Computed values

At the GGA-PBEsol level, hafnium niobium titanium oxide (HfNbTi2O8) (space group C2/m, monoclinic) shows a unit cell volume (24 atoms) of 268.9 Å³. According to r²SCAN+D3(BJ), niobium platinum sulfide (NbPtS4) (space group P2/m, monoclinic) has a unit cell volume of 118.4 Å³ and a number of formula units Z of 1. At the GGA-PBE level, Mn5Si3-type Zr5Si3 shows a unit cell volume (16 atoms) of 309.2 Å³. According to r²SCAN+rVV10, CdGaAl3Sb4Se (space group R3m, rhombohedral) has a unit cell volume (hexagonal axes, 30 atoms) of 867.3 Å³ and a volume per atom of 28.91 Å³. According to r²SCAN, FeCo2Pt6 intermetallic (space group P-31m, trigonal) has a unit cell volume (9 atoms) of 128.4 Å³. According to rev-vdW-DF2, Si4C3Ge (space group P3m1) has a unit cell volume (8 atoms) of 107.4 Å³. According to r²SCAN+rVV10, Pd3In (space group Pmmn) has a unit cell volume (Z = 2) of 126.1 Å³ and a volume per atom of 15.76 Å³. At the r²SCAN level, ilmenite-type MgGeO3 (space group R-3) shows a unit cell volume (hexagonal axes) of 291.0 Å³, a number of formula units Z of 6 and a volume per atom of 9.700 Å³. According to PET-OMAD-S (machine-learned potential), Cd2HgS2Se (space group Imm2) has a unit cell volume of 312.2 Å³ and a number of atoms in the cell of 12. At the MACE-MPA-0 (machine-learned potential) level, Mg4GeSiO8 (space group P3m1, trigonal) shows a unit cell volume of 155.6 Å³, a number of formula units Z of 1 and a volume per atom of 11.12 Å³. At the PET-OMat-S (machine-learned potential) level, TaVNbWO8 (space group Imm2, orthorhombic) shows a unit cell volume of 291.2 Å³ and a number of formula units Z of 2. According to optB88-vdW, lutetium titanium oxide (Lu2Ti2O7) (space group C2/m, monoclinic) has a unit cell volume of 317.0 Å³ and a number of formula units Z of 2.